Q: What does r2SCAN+rVV10 give for Sb2SiS5 (C2/c)?
A: The unit cell volume (Z = 8) is 1612 Å³.

Task: estimate the DFT (PBEsol) result for tetragonal Zr$_{5}$Ru$_{4}$In intermetallic (P4/mmm, #123).
Answer: unit-cell volume (Z = 1) 178.2 Å³

Q: What does rev-vdW-DF2 give for rhombohedral titanium sulfide (Ti$_{3}$S) (R$\bar{3}$c, #167)?
A: The unit cell volume (hexagonal axes) is 406.6 Å³ and the number of formula units Z is 6.

Task: estimate the DFT (r2SCAN) result for cubic cerium rhodium silicide (Ce$_{4}$Rh$_{12}$Si) (Im$\bar{3}$m, #229).
Answer: conventional cell volume (Z = 2) 560.3 Å³

Q: What does DFT (r2SCAN) give for orthorhombic yttrium copper magnesium sulfide (YCuMg$_{3}$S$_{5}$) (Pnnm, #58)?
A: The conventional cell volume is 729.2 Å³ and the number of atoms in the cell is 40.

Task: estimate the r2SCAN+D3(BJ) result for Y2InGaN4 (Amm2).
Answer: cell volume V (16 atoms) 249.6 Å³ and volume per atom 15.60 Å³

Task: estimate the DFT (r2SCAN) result for monoclinic TcHg$_{7}$Cs$_{8}$H$_{8}$F$_{48}$ (Cm, #8).
Answer: cell volume V 2373 Å³ and number of atoms in the cell 144

Q: What does PBE0 give for monoclinic Ga$_{2}$Cs$_{2}$As$_{2}$O (C2/m, #12)?
A: The cell volume is 376.1 Å³ and the number of atoms in the cell is 14.